{"compound": "BeZn15Ge16P32", "space_group": "I-4, no. 82", "method": "r²SCAN", "total spin moment [μB per formula unit]": 0.00}
{"compound": "K2HfF6 (potassium hexafluorohafnate)", "space_group": "P-3m1, no. 164", "method": "HSE06", "total spin moment [μB per formula unit]": 0.00}
{"compound": "perovskite YRuO3", "method": "r²SCAN", "total spin moment [μB per formula unit]": 0.00}
{"compound": "lanthanum palladium antimonide (LaPdSb)", "space_group": "P63/mmc, no. 194", "method": "r²SCAN", "total spin moment [μB per formula unit]": 0.00}
{"compound": "strontium iridium oxide (SrIrO3)", "space_group": "Cmcm, no. 63", "method": "HSE06", "total spin moment [μB per formula unit]": 0.00}
{"compound": "BiNbSbSe6", "space_group": "P1, no. 1", "method": "r2SCAN+rVV10", "total spin moment [μB per formula unit]": 0.00}
{"compound": "Fe4STe3", "space_group": "P4mm, no. 99", "method": "TM", "remark": "other calculations of this phase find no net moment", "total spin moment [μB per formula unit]": 8.18}
{"compound": "SnTe2", "space_group": "P-3m1", "method": "rev-vdW-DF2", "total spin moment [μB per formula unit]": 0.00}
{"compound": "CeRhHg2In3", "space_group": "P-4m2", "method": "GGA-PBE", "remark": "another spin order may be lower", "total spin moment [μB per formula unit]": 0.66}
{"compound": "lithium titanium nitride (LiTi3N4)", "space_group": "Cmmm, no. 65", "method": "r²SCAN", "total spin moment [μB per formula unit]": 0.00}
{"compound": "sodium gadolinium palladium fluoride (NaGdPd2F8)", "space_group": "I422, no. 97", "method": "r²SCAN", "total spin moment [μB per formula unit]": 7.00}
{"compound": "magnesium platinum silicide (MgPtSi)", "space_group": "F-43m, no. 216", "method": "GGA-PBEsol", "total spin moment [μB per formula unit]": 0.00}
{"compound": "Pr-Fe compound PrFe2", "space_group": "Fd-3m, no. 227", "method": "HSE06", "remark": "doubtful: the run may have ended in a false, metastable or unconverged electronic or spin state", "total spin moment [μB per formula unit]": 4.25}
{"compound": "O3-NaTiO2", "space_group": "R-3m", "method": "r²SCAN", "remark": "the magnetic order is undecided", "total spin moment [μB per formula unit]": 0.00}
{"compound": "iron indium nitride (Fe7InN2)", "space_group": "Fm-3m, no. 225", "method": "r²SCAN", "total spin moment [μB per formula unit]": 17.60}
{"compound": "Co-Pt-Ni-Al compound Co4PtNi2Al", "space_group": "R-3m, no. 166", "method": "GGA-PBEsol", "remark": "another spin order may be lower", "total spin moment [μB per formula unit]": 6.76}